First-principles data

According to r2SCAN with HSE06 band edges, a tantalum-on-lutetium antisite defect in M'-type LuTaO4 has a (1-/2-) CTL above the VBM of 5.13 eV, a (1-/2-) CTL below the CBM of 0.62 eV, a (2-/3-) CTL above the VBM of 5.55 eV and a (2-/3-) CTL below the CBM of 0.20 eV.
At the r2SCAN with HSE06 band edges level, fluorine substituting for oxygen in Ba4Hf3O10 [I4/mmm, no. 139] (4e site (0, 0, 0.21)) shows a (1+/0) CTL above the VBM of 5.18 eV and a (1+/0) CTL below the CBM of 0.01 eV.
At the DD-RSH-CAM level, interstitial cadmium in wurtzite CdTe (remark: further charges may be stable) shows a (2+/1+) CTL above the VBM of 1.06 eV, a (2+/1+) CTL below the CBM of 0.97 eV, a (1+/0) CTL above the VBM of 1.50 eV and a (1+/0) CTL below the CBM of 0.52 eV.
At the r2SCAN+rVV10 with HSE06 band edges level, hydrogen at an interstitial site in RbDyS2 [R-3m, no. 166] (remark: 4f levels left out) shows a (1+/1-) CTL above the VBM of 2.05 eV and a (1+/1-) CTL below the CBM of 1.14 eV.
According to r2SCAN with HSE06 band edges, lanthanum substituting for strontium in SrCa2O3 [P-3m1, no. 164] has a (1+/0) CTL above the VBM of 4.97 eV and a (1+/0) CTL below the CBM of 0.03 eV.
According to hybrid DFT (HSE06), chlorine substituting for oxygen in foordite SnNb2O6 (on the 8f position with (x, y, z) = (0.07, 0.08, 0.59)) has a (1+/0) CTL above the VBM of 1.96 eV, a (1+/0) CTL below the CBM of 0.55 eV, a (0/1-) CTL above the VBM of 2.18 eV and a (0/1-) CTL below the CBM of 0.33 eV.
At the DD-RSH-CAM level, interstitial O in Ba5Pt2O9 [P321] (remark: further charges may be stable) shows a (0/1-) CTL above the VBM of 2.44 eV, a (0/1-) CTL below the CBM of 2.60 eV, a (1-/2-) CTL above the VBM of 2.64 eV and a (1-/2-) CTL below the CBM of 2.41 eV.
According to hybrid DFT (HSE06), a pair made of germanium substituting for zirconium and yttrium substituting for zirconium in monoclinic ZrO2 (remark: the host may rearrange around Ge_Zr–Y_Zr(+1)) has a (1+/0) CTL above the VBM of 0.32 eV and a (1+/0) CTL below the CBM of 4.89 eV.
At the hybrid DFT (HSE06) level, hydrogen at an interstitial site in monoclinic Cu2GeS3 shows a (1+/1-) CTL above the VBM of 0.79 eV and a (1+/1-) CTL below the CBM of 0.41 eV.
According to hybrid DFT (HSE06), nitrogen substituting for oxygen in monoclinic AlNbO4 (atomic position 4i: 0.36, 0, 0.3) has a (1+/0) CTL above the VBM of 1.07 eV, a (1+/0) CTL below the CBM of 4.04 eV, a (0/1-) CTL above the VBM of 2.22 eV and a (0/1-) CTL below the CBM of 2.90 eV.
At the hybrid DFT (HSE06) level, interstitial Sb in Mg4Sb2O9 [P-3c1] shows a (5+/3+) CTL above the VBM of 1.79 eV and a (5+/3+) CTL below the CBM of 3.04 eV.
At the r2SCAN with HSE06 band edges level, a zinc vacancy in ZnS [P3m1, no. 156] (on the 1b lattice site, (x, y, z) = (1/3, 2/3, 0.13)) shows a (1-/2-) CTL above the VBM of 1.32 eV and a (1-/2-) CTL below the CBM of 2.06 eV.
At the r2SCAN with HSE06 band edges level, sulfur substituting for nitrogen in Ca3BN3 [P4/mmm, no. 123] (1c lattice site at (0.5, 0.5, 0) in reduced coordinates) shows a (1+/0) CTL above the VBM of 1.30 eV and a (1+/0) CTL below the CBM of 0.02 eV.
At the hybrid DFT (HSE06) level, a sulfur-on-indium antisite defect in Bi3In5S12 [C2/m, no. 12] (Wyckoff position 2a (0, 0, 0)) shows a (1+/1-) CTL above the VBM of 0.79 eV and a (1+/1-) CTL below the CBM of 1.29 eV.
At the hybrid DFT (HSE06) level, beryllium substituting for titanium in anatase (TiO2) (remark: further charges may be stable) shows a (1+/2-) CTL above the VBM of 1.69 eV and a (1+/2-) CTL below the CBM of 1.98 eV.
According to hybrid DFT (HSE06), a pair made of gallium substituting for zinc and nitrogen substituting for oxygen in ZnO has a (1+/0) CTL above the VBM of 0.56 eV and a (1+/0) CTL below the CBM of 1.97 eV.
At the hybrid DFT (HSE06) level, F on Te's site in SnTe [Pnma] shows a (1+/0) CTL above the VBM of 0.47 eV and a (1+/0) CTL below the CBM of 0.00 eV.
At the hybrid DFT (HSE06) level, magnesium substituting for yttrium in Y4GeO8 [Pnma, no. 62] (crystallographic site 8d, x/a = 0.1, y/b = 0.01, z/c = 0.53) shows a (2+/1+) CTL above the VBM of 0.90 eV, a (2+/1+) CTL below the CBM of 4.11 eV, a (1+/1-) CTL above the VBM of 1.38 eV and a (1+/1-) CTL below the CBM of 3.62 eV.
According to hybrid DFT (HSE06), arsenic substituting for germanium in BaGeSiS4 [P21/m, no. 11] (remark: further charges may be stable) has a (1+/1-) CTL above the VBM of 2.01 eV and a (1+/1-) CTL below the CBM of 1.39 eV.
According to hybrid DFT (HSE06), iron at an interstitial site in non-crystalline Si–N (42.9 at.% Si and 57.1 at.% N) (site-averaged) (remark: this method failed its lab check in oxides; a learned potential made the glass; often metastable) has a (3+/2+) CTL above the VBM of -0.53 eV and a (3+/2+) CTL below the CBM of 4.74 eV.
According to r2SCAN with HSE06 band edges, a barium vacancy in α-BaZn2As2 has a (0/1-) CTL above the VBM of 0.01 eV, a (0/1-) CTL below the CBM of 0.77 eV, a (1-/2-) CTL above the VBM of 0.04 eV and a (1-/2-) CTL below the CBM of 0.74 eV.
According to hybrid DFT (HSE06), tin substituting for silicon in non-crystalline Si0.3636N0.1818O0.4545 (site-averaged) (remark: this method failed its lab check in oxides; a learned potential made the glass; HSE06 spreads holes too much in silica; the carrier often lies away from the defect) has a (1+/0) CTL above the VBM of 0.13 eV and a (1+/0) CTL below the CBM of 5.33 eV.
At the hybrid DFT (HSE06) level, hydrogen at an interstitial site in MoSeS [P-6m2, no. 187] shows a (1+/0) CTL above the VBM of 0.93 eV and a (1+/0) CTL below the CBM of 0.06 eV.
According to DD-RSH-CAM, a niobium-on-tellurium antisite defect in Ba4Nb2TeO12 [R3m, no. 160] has a (1+/1-) CTL above the VBM of 1.80 eV and a (1+/1-) CTL below the CBM of 3.87 eV.